Simulation summary

compound  space group  method  remark  net magnetic moment per formula unit [μB]
trigonal Bi2Ge2As2Se3  P-3m1, no. 164  r2SCAN+D4  -  0.00
6H-CsFeF3  -  r2SCAN  -  2.68
monoclinic BiPt5Se3  Pc, no. 7  r2SCAN  -  0.00
cubic CsCdBr3  Pm-3m, no. 221  r2SCAN  -  0.00
monoclinic Mg3Al2N4  C2/c, no. 15  HSE06  -  0.00
tetragonal Rb2MoOCl5  I4mm, no. 107  PBEsol+U+SOC  other calculations of this phase find no net moment  1.00
Cd3SeS2  Fdd2  r2SCAN+rVV10  -  0.00
cubic CaCu4Sn  F-43m, no. 216  r2SCAN  -  0.00
CoFe  R-3m  vdW-DF-C09  -  4.39
rhombohedral LiPt2Be  R-3m, no. 166  r2SCAN  -  0.00
cubic PdZnCr4O8  F-43m, no. 216  PBE+U  another spin order may be lower  10.00
tetragonal BaPbFe2O6  P4/mmm, no. 123  r2SCAN  -  8.0
trigonal MgBe2P2  P-3m1, no. 164  HSE06  -  0.00
tetragonal Sr2MnReBi4  I-4m2, no. 119  PBE  doubtful; another spin order may be lower  2.62
triclinic Ag4MnO3S  P1, no. 1  r2SCAN+rVV10  the magnetic order is undecided  0.25
monoclinic Na3BS3  C2/c, no. 15  r2SCAN  -  0.00
tetragonal NiPt5Rh2  I4/mmm, no. 139  r2SCAN  another spin order may be lower  2.96
tetragonal Mn4Si7  P-4c2, no. 116  r2SCAN  -  0.00
tetragonal Sr2H2ICl  P4mm, no. 99  r2SCAN  -  0.00
monoclinic Ba3CrO6  C2/m, no. 12  HSE06  -  0.00
BaIr2O6  P-31m  r2SCAN  -  0.00
monoclinic SrBe2Br6  C2/m, no. 12  rev-vdW-DF2  -  0.00
cubic TiF2  Fm-3m, no. 225  HSE06+D3(BJ)  other calculations of this phase find no net moment  2.00
luzonite-type In3GaAs4  P-43m  r2SCAN  -  0.00
AgRu3Si2  P6/mmm  PBEsol  another spin order may be lower  1.95
hexagonal V2BS  P63/mmc, no. 194  PBEsol  -  0.00
tetragonal Co2B  I4/mcm, no. 140  PBEsol  -  1.78
rhombohedral Ca6MoH12  R-3, no. 148  r2SCAN+rVV10  -  1.07
triclinic Cu4CoSnSiS7  P1, no. 1  r2SCAN  not the ground state  3.00
Ca2NiZnP2  P-6m2  PBE  -  0.00
cubic Ca2ScRuO6  Fm-3m, no. 225  r2SCAN  not the ground state  3.0
CsErCdTe3  Cmcm  PBE  4f moments left out  0.00